Zr₄Ti₂O₃ (C2/m) was studied in PBEsol, where its volume of the unit cell (Z = 2) equals 261.4 Å³ and its volume per atom equals 14.52 Å³. Within r2SCAN, ScCu₃In₂O₆ (P-3m1) is found to have a volume of the unit cell (12 atoms) of 160.1 Å³. Within HSE06, CsLi₂Sb (Pmmn) is found to have a volume of the unit cell (Z = 2) of 254.4 Å³. Within r2SCAN+rVV10, CsSiBr₃ (R-3m) is found to have a volume of the unit cell (hexagonal axes, Z = 6) of 1166 Å³ and a volume per atom of 38.85 Å³. Within r2SCAN, ZrRuGe₂ (Pbam) is found to have a volume of the unit cell (Z = 12) of 786.2 Å³ and a volume per atom of 16.38 Å³. Within HSE06, LiScRhP (F-43m) is found to have a volume of the unit cell (16 atoms) of 218.5 Å³. SnHgS₂ (R3m) was studied in LDA, where its volume of the unit cell (hexagonal axes) equals 294.1 Å³, its number of atoms in the cell equals 12 and its volume per atom equals 24.51 Å³. Within PET-OMat-S (machine-learned potential), LaTaO4 (C2/c) is found to have a volume of the unit cell (24 atoms) of 337.6 Å³. TlTe₂ (C2/m) was studied in PET-OMAD-S (machine-learned potential), where its volume of the unit cell (12 atoms) equals 399.2 Å³ and its volume per atom equals 33.27 Å³. Within r2SCAN+rVV10, BaHgSe₂ (Pmc2₁) is found to have a volume of the unit cell of 496.2 Å³ and a number of formula units Z of 4. Within PBEsol, Ta₄VCN₄ (P3m1) is found to have a volume of the unit cell (Z = 1) of 103.4 Å³. MgZnO₂ (Pmma) was studied in MACE-MPA-0+D3(BJ) (machine-learned potential), where its volume of the unit cell equals 90.37 Å³, its number of formula units Z equals 2 and its volume per atom equals 11.30 Å³. K₂Ba₂SCl₄ (I4/mmm) was studied in r2SCAN, where its volume of the unit cell (18 atoms) equals 571.9 Å³. YS₂ (Immm) was studied in r2SCAN, where its volume of the unit cell equals 272.8 Å³ and its number of atoms in the cell equals 12. Within rigid-ion Morse (force field), ordered Sr₀.₂₅Ca₀.₇₅O (P-43m) is found to have a volume of the unit cell (8 atoms) of 156.7 Å³ and a volume per atom of 19.59 Å³. Within BEEF-vdW, VCrFe₄ (F-43m) (remark: doubtful) is found to have a volume of the unit cell (24 atoms) of 290.9 Å³. Ag₂InVO₅ (P4mm) was studied in PBE, where its volume of the unit cell (9 atoms) equals 125.0 Å³. Within r2SCAN, In₃S₂ (C2/m) is found to have a volume of the unit cell (20 atoms) of 568.8 Å³. Y₃Se₂S (Immm) was studied in r2SCAN+rVV10, where its volume of the unit cell (Z = 2) equals 273.2 Å³. Within r2SCAN+D3(BJ)+SOC, SrHgIn3 (I4mm) is found to have a volume of the unit cell of 271.4 Å³ and a number of atoms in the cell of 10. ScZn₂Ga (Cmc2₁) was studied in r2SCAN, where its volume of the unit cell equals 540.8 Å³ and its number of formula units Z equals 8. Ta₂NbWRu₂ (Cmmm) was studied in HSE06, where its volume of the unit cell (Z = 2) equals 191.3 Å³. HgZn₃S₄ (Cm) was studied in PBEsol, where its volume of the unit cell equals 330.6 Å³ and its number of formula units Z equals 2. Within LDA, Zn₈Sn (I4/mmm) is found to have a volume of the unit cell (18 atoms) of 257.0 Å³. LiBrF₂ (R-3m) was studied in r2SCAN, where its volume of the unit cell (hexagonal axes, Z = 3) equals 180.3 Å³ and its volume per atom equals 15.02 Å³. Within PBEsol, InAlP₂ (P-4m2) is found to have a volume of the unit cell of 90.98 Å³ and a number of formula units Z of 1. Within HSE06, GaBPSb (I2₁2₁2₁) is found to have a volume of the unit cell (16 atoms) of 301.2 Å³. ordered In₀.₂₅Ga₀.₇₅P₀.₂₅As₀.₅Sb₀.₂₅ (Pm) was studied in PBEsol, where its volume of the unit cell equals 198.8 Å³ and its number of atoms in the cell equals 8. Within SevenNet-l3i5 (machine-learned potential), Ta₃SbO₁₀ (Pmm2) is found to have a volume of the unit cell of 198.2 Å³, a number of formula units Z of 1 and a volume per atom of 14.15 Å³. Within PBE, ordered In₀.₄Ga₀.₂Al₀.₄Sb (Imm2) is found to have a volume of the unit cell (20 atoms) of 650.7 Å³ and a volume per atom of 32.53 Å³. CoSn₄ (Ccce) was studied in r2SCAN, where its volume of the unit cell equals 452.3 Å³ and its number of formula units Z equals 4. Within BEEF-vdW, BaAg2Al (Cmcm) is found to have a volume of the unit cell (16 atoms) of 431.1 Å³.